Simulation summary

MgInGaS4 (No. 82), at 600 kelvin; r2SCAN; phonon frequency below which 50% of the heat is carried: 41 cm^-1; phonon frequency below which 90% of the heat is carried: 98 cm^-1
(0 0 1)-oriented YIrO4 surface (No. 14), 7.2 Å thick layer; PBEsol; CBM depth below vacuum: 4.78 eV
TlOBr (No. 59); r2SCAN+rVV10; hole effective mass along the a axis: 0.74 m₀; hole effective mass along the b axis: 2.2 m₀; c-axis hole effective mass: 5.8 m₀
HfZr2Ni4Bi2Sb2 (No. 121); r2SCAN; ω_max: 252 cm^-1; zone-center wavenumber νLO of the highest longitudinal mode: 252 cm^-1; DOS-weighted average phonon frequency ωav: 161 cm^-1; Debye characteristic temperature from the first moment of the phonon spectrum: 308 K; largest phonon DOS gap: 8 cm^-1; zero-point energy (ZPE): 29.8 meV per atom
ScHfCo4 (No. 216); r2SCAN; magnetization: 0.59 T; spin polarization at EF: -34 %
Ba3LaRh2O9 (No. 164); r2SCAN; average Bader charge of Ba: 1.59 e; average Bader charge of La: 2.05 e; average Bader charge of Rh: 1.71 e; average Bader charge of O: -1.14 e
C8H18Cl3FeN2O6 (No. 5); r2SCAN+U+rVV10; Curie-Weiss temperature θCW: -2.2 K
tetragonal Ru2Si3, holes; HSE06 with spin–orbit coupling; maximum power factor per unit relaxation time (PF/τ) for Seebeck magnitudes ≥ 100 μV/K at 300 K: 3.0 ×10¹⁰ W/(m K² s); maximum power factor per unit relaxation time (PF/τ) for Seebeck magnitudes ≥ 100 μV/K at 900 K: 22 ×10¹⁰ W/(m K² s)
Lu2WO6 (No. 13); r2SCAN; average QTAIM atomic volume of Lu: 11.5 Å³; average QTAIM atomic volume of W: 8.9 Å³; average QTAIM atomic volume of O: 12.6 Å³
BaIn2Sb2 (No. 166); r2SCAN+rVV10 (remark: metallic, and in good metals electrons carry most of the heat); bulk-to-shear modulus ratio: 1.76; longitudinal wave velocity: 3.50 km/s; transverse speed of sound: 1.99 km/s; mean sound velocity vm: 2.22 km/s; θD: 201 K; minimum phonon thermal conductivity: 0.39 W/m·K
Ba4WN4Cl2 (P21/m), (001) surface, ending in Ba over Cl; r2SCAN+rVV10; E_surf: 0.30 J m⁻²
NaAtBr2 (No. 166); r2SCAN with spin–orbit coupling; magnitude of the valence-band spin splitting: 0.00 meV; valence-band linear Rashba/Dresselhaus spin-splitting coefficient: 0.00 eV Å; magnitude of the conduction-band spin splitting: 0.00 meV; spin-splitting coefficient αCB: 0.00 eV Å
LaIn (No. 123); r2SCAN; 5p-projected electron count per In site in the occupied bands: 2.0; centroid of the occupied In 5p PDOS (EF = 0): -1.41 eV
BiMgO2F (No. 99); r2SCAN (remark: signs depend on the cell's orientation); linear electro-optic coefficient r33: 3.43 pm/V; linear electro-optic coefficient r51: 1.69 pm/V; linear electro-optic coefficient r13: 0.23 pm/V
ScCu4In (F-43m), (100) surface, ending in Sc over 2 Cu and, on the other side, ending in 2 Cu over In; r2SCAN; average surface energy of the two slab faces: 1.74 J m⁻²; isotropic part of the mean tensile surface stress: 1.8 N/m
(1 1 -1)-oriented Rb3BP2 surface (No. 15), terminated by Rb over P; r2SCAN+rVV10; scalar surface stress ½ Tr f (positive if tensile): 0.2 N/m